Computed values

* glassy Si33.2B8.3O18.2N40.4: r2SCAN+rVV10 (remark: a learned potential made the glass) harmonic c_V at 500 K 1.00 J g⁻¹ K⁻¹, harmonic c_V at 600 K 1.08 J g⁻¹ K⁻¹
* glassy arsenic-tellurium-selenium (43 at.% As, 32 at.% Te and 25 at.% Se): r2SCAN+rVV10 (remark: a learned potential made the glass) harmonic c_V at 500 K 0.265 J g⁻¹ K⁻¹, harmonic c_V at 600 K 0.266 J g⁻¹ K⁻¹
* glassy Si24.9Al11.1B3.6O38.1N22.4: r2SCAN+rVV10 (remark: a learned potential made the glass) harmonic c_V at 100 K 0.218 J g⁻¹ K⁻¹, harmonic c_V at 150 K 0.377 J g⁻¹ K⁻¹, harmonic c_V at 200 K 0.519 J g⁻¹ K⁻¹, harmonic c_V at 250 K 0.640 J g⁻¹ K⁻¹, harmonic c_V at 300 K 0.741 J g⁻¹ K⁻¹, harmonic c_V at 400 K 0.893 J g⁻¹ K⁻¹
* amorphous Hf85Ta9Si6 oxide: r2SCAN+rVV10 (remark: a learned potential made the glass) harmonic c_V at 500 K 0.331 J g⁻¹ K⁻¹, harmonic c_V at 600 K 0.343 J g⁻¹ K⁻¹
* glassy germanium-antimony-selenium (41 at.% Ge, 25 at.% Sb and 34 at.% Se): r2SCAN+rVV10 (remark: a learned potential made the glass) harmonic c_V at 500 K 0.282 J g⁻¹ K⁻¹, harmonic c_V at 600 K 0.283 J g⁻¹ K⁻¹
* glassy germanium-antimony-selenium (35 at.% Ge, 26 at.% Sb and 39 at.% Se): r2SCAN+rVV10 (remark: a learned potential made the glass) harmonic c_V at 500 K 0.279 J g⁻¹ K⁻¹, harmonic c_V at 600 K 0.281 J g⁻¹ K⁻¹
* glassy germanium-antimony-selenium (15 at.% Ge, 20 at.% Sb and 65 at.% Se): r2SCAN+rVV10 (remark: a learned potential made the glass) harmonic c_V at 100 K 0.206 J g⁻¹ K⁻¹, harmonic c_V at 150 K 0.242 J g⁻¹ K⁻¹, harmonic c_V at 200 K 0.260 J g⁻¹ K⁻¹, harmonic c_V at 250 K 0.269 J g⁻¹ K⁻¹, harmonic c_V at 300 K 0.275 J g⁻¹ K⁻¹, harmonic c_V at 400 K 0.280 J g⁻¹ K⁻¹
* glassy SiC:H (19 at.% Si, 70 at.% C and 11 at.% H, 2.460 g/cc): r2SCAN+rVV10 (remark: a learned potential made the glass) harmonic c_V at 100 K 0.168 J g⁻¹ K⁻¹, harmonic c_V at 150 K 0.328 J g⁻¹ K⁻¹, harmonic c_V at 200 K 0.489 J g⁻¹ K⁻¹, harmonic c_V at 250 K 0.640 J g⁻¹ K⁻¹, harmonic c_V at 300 K 0.777 J g⁻¹ K⁻¹, harmonic c_V at 400 K 1.00 J g⁻¹ K⁻¹
* amorphous In89Si11 oxide: r2SCAN+rVV10 (remark: a learned potential made the glass) harmonic c_V at 500 K 0.439 J g⁻¹ K⁻¹, harmonic c_V at 600 K 0.453 J g⁻¹ K⁻¹
* glassy Si19.8Y14.4B1.8O64: r2SCAN+rVV10 (remark: a learned potential made the glass) harmonic c_V at 100 K 0.228 J g⁻¹ K⁻¹, harmonic c_V at 150 K 0.346 J g⁻¹ K⁻¹, harmonic c_V at 200 K 0.439 J g⁻¹ K⁻¹, harmonic c_V at 250 K 0.513 J g⁻¹ K⁻¹, harmonic c_V at 300 K 0.573 J g⁻¹ K⁻¹, harmonic c_V at 400 K 0.659 J g⁻¹ K⁻¹
* glassy germanium-selenium (6 at.% Ge and 94 at.% Se): r2SCAN+rVV10 (remark: a learned potential made the glass) harmonic c_V at 500 K 0.312 J g⁻¹ K⁻¹, harmonic c_V at 600 K 0.313 J g⁻¹ K⁻¹
* glassy SiCN:H (55 at.% Si, 12 at.% C, 28 at.% N and 5 at.% H, 2.424 g/cc): r2SCAN+rVV10 (remark: a learned potential made the glass) harmonic c_V at 500 K 0.966 J g⁻¹ K⁻¹, harmonic c_V at 600 K 1.02 J g⁻¹ K⁻¹